Simulation summary

Task: estimate the r2SCAN meta-GGA result for SrAuZn (space group P-6m2).
Answer: distance to the convex hull 0.0 meV/atom, E_coh per atom 2.85 eV per atom, density of states at the Fermi energy 0.51 per eV per atom, band value of the electronic specific heat coefficient 3.60 mJ/(mol K²), mass density 7.72 g/cm^3 and energy of formation including the spin-orbit interaction -0.627 eV per atom

Q: What does r2SCAN meta-GGA give for Mn2CoPt9 (space group P4/mmm)?
A: The distance to the convex hull is 4 meV/atom, the E_coh per atom is 5.58 eV per atom, the density of states at the Fermi energy is 0.77 per eV per atom, the band value of the electronic specific heat coefficient is 21.8 mJ/(mol K²), the mass density is 17.99 g/cm^3 and the energy of formation including the spin-orbit interaction is -0.363 eV per atom.

Q: What does r2SCAN+rVV10 give for Fr2NaAt (space group P4/mmm)?
A: The distance to the convex hull is 52 meV/atom, the density of states at the Fermi energy is 0.32 per eV per atom, the band value of the electronic specific heat coefficient is 3.00 mJ/(mol K²), the mass density is 4.57 g/cm^3 and the energy of formation including the spin-orbit interaction is -0.680 eV per atom.

Q: What does r2SCAN meta-GGA give for Ba2Ni4CuSi4 (space group C2/m)?
A: The distance to the convex hull is 39 meV/atom, the E_coh per atom is 4.62 eV per atom, the density of states at the Fermi energy is 0.60 per eV per atom, the band value of the electronic specific heat coefficient is 15.6 mJ/(mol K²) and the mass density is 5.60 g/cm^3.

Q: What does r2SCAN meta-GGA give for HfNb4In (space group Cmmm)?
A: The distance to the convex hull is 91 meV/atom, the E_coh per atom is 5.75 eV per atom, the density of states at the Fermi energy is 0.70 per eV per atom, the band value of the electronic specific heat coefficient is 9.90 mJ/(mol K²), the mass density is 9.43 g/cm^3 and the energy of formation including the spin-orbit interaction is -0.004 eV per atom.

Q: What does r2SCAN meta-GGA give for Ni3Pt2 (space group P21/m)?
A: The distance to the convex hull is 94 meV/atom, the E_coh per atom is 5.08 eV per atom, the density of states at the Fermi energy is 0.76 per eV per atom, the band value of the electronic specific heat coefficient is 9.00 mJ/(mol K²), the mass density is 14.61 g/cm^3 and the energy of formation including the spin-orbit interaction is -0.015 eV per atom.

Task: estimate the r2SCAN meta-GGA result for Sc2TiRu5Si2 (space group P4/mbm).
Answer: distance to the convex hull 37 meV/atom, E_coh per atom 6.12 eV per atom, density of states at the Fermi energy 0.73 per eV per atom, band value of the electronic specific heat coefficient 17.1 mJ/(mol K²) and mass density 7.76 g/cm^3

Task: estimate the r2SCAN meta-GGA result for MgNi3P2 (space group C2/m).
Answer: distance to the convex hull 0.0 meV/atom, E_coh per atom 4.35 eV per atom, density of states at the Fermi energy 0.43 per eV per atom, band value of the electronic specific heat coefficient 6.06 mJ/(mol K²) and mass density 5.83 g/cm^3

Q: What does r2SCAN meta-GGA give for FePd6Ag3 (space group P21/m)?
A: The distance to the convex hull is 18 meV/atom, the E_coh per atom is 3.88 eV per atom, the density of states at the Fermi energy is 0.50 per eV per atom, the band value of the electronic specific heat coefficient is 11.8 mJ/(mol K²) and the mass density is 10.97 g/cm^3.

Q: What does r2SCAN+U give for Ni2PtUO8 (space group Cmmm)?
A: The distance to the convex hull is 52 meV/atom, the density of states at the Fermi energy is 0.15 per eV per atom, the band value of the electronic specific heat coefficient is 4.2 mJ/(mol K²), the mass density is 8.32 g/cm^3 and the Fermi-level DOS including spin-orbit effects is 0.17 per eV per atom.

Task: estimate the r2SCAN meta-GGA result for HfPt2Zn (space group Fm-3m).
Answer: distance to the convex hull 67 meV/atom, E_coh per atom 5.72 eV per atom, density of states at the Fermi energy 0.43 per eV per atom, band value of the electronic specific heat coefficient 4.04 mJ/(mol K²), mass density 16.15 g/cm^3 and energy of formation including the spin-orbit interaction -0.899 eV per atom

Task: estimate the r2SCAN meta-GGA result for ordered Ba0.5Ca0.5Zn (space group P4/mmm).
Answer: distance to the convex hull 59 meV/atom, E_coh per atom 1.94 eV per atom, density of states at the Fermi energy 0.75 per eV per atom, band value of the electronic specific heat coefficient 3.52 mJ/(mol K²) and mass density 4.43 g/cm^3

Q: What does r2SCAN meta-GGA give for BaSr4In2 (space group R-3m)?
A: The distance to the convex hull is 32 meV/atom, the E_coh per atom is 2.36 eV per atom, the density of states at the Fermi energy is 0.17 per eV per atom, the band value of the electronic specific heat coefficient is 2.87 mJ/(mol K²) and the mass density is 4.08 g/cm^3.

Task: estimate the r2SCAN+rVV10 result for Zr2BiTe (space group P21/c).
Answer: distance to the convex hull 60 meV/atom, E_coh per atom 4.98 eV per atom, density of states at the Fermi energy 0.62 per eV per atom, band value of the electronic specific heat coefficient 5.80 mJ/(mol K²), mass density 8.50 g/cm^3 and energy of formation including the spin-orbit interaction -0.717 eV per atom

Task: estimate the r2SCAN meta-GGA result for Ag6ZnF12 (space group R-3).
Answer: distance to the convex hull 18 meV/atom, E_coh per atom 3.02 eV per atom, density of states at the Fermi energy 0.36 per eV per atom, band value of the electronic specific heat coefficient 16.0 mJ/(mol K²) and mass density 5.79 g/cm^3

Task: estimate the r2SCAN meta-GGA result for MoNiPd (space group Imm2).
Answer: distance to the convex hull 48 meV/atom, E_coh per atom 4.81 eV per atom, density of states at the Fermi energy 0.67 per eV per atom, band value of the electronic specific heat coefficient 4.71 mJ/(mol K²) and mass density 10.72 g/cm^3